Simulation summary

Sc5Co4Ni in P4/mmm, +2.4% uniaxial strain along [100]; PBEsol+DMFT; electronic heat capacity coefficient 25.89 mJ/(mol K²)
cubic MgTi₂O₄, +3% equibiaxial strain in (110), other strain components zero; PBEsol+DMFT; electronic heat capacity coefficient 27.370 mJ/(mol K²)
orthorhombic ZrNi₂Si₂ in No. 69; PBEsol+DMFT; electronic heat capacity coefficient 6.255 mJ/(mol K²)
TiCo4Au in F-43m; PBEsol+DMFT; electronic heat capacity coefficient 80.82 mJ/(mol K²)
AuNiS2 in P2/c; PBEsol+DMFT; electronic heat capacity coefficient 7.832 mJ/(mol K²)
MnFePt in Imm2, on the lattice of MnFeNi; PBEsol+DMFT; electronic heat capacity coefficient 15.486 mJ/(mol K²)
trigonal Mo₂VS₄Se₂ in No. 156; PBEsol+DMFT; electronic heat capacity coefficient 13.581 mJ/(mol K²)
monoclinic ScHfTi₂C₄ in No. 10; PBEsol+DMFT; electronic heat capacity coefficient 5.616 mJ/(mol K²)
monoclinic PdTe₅ in No. 10; PBEsol+DMFT; electronic heat capacity coefficient 5.952 mJ/(mol K²)
hexagonal CrIr₃ in No. 194, uniaxial strain ∥ [0001]: +2.25%; PBEsol+DMFT; electronic heat capacity coefficient 12.060 mJ/(mol K²)
orthorhombic Cu₃Ni₃Cd₂ in No. 47; PBEsol+DMFT; electronic heat capacity coefficient 11.744 mJ/(mol K²)
B19 VPt; PBEsol+DMFT; electronic heat capacity coefficient 6.554 mJ/(mol K²)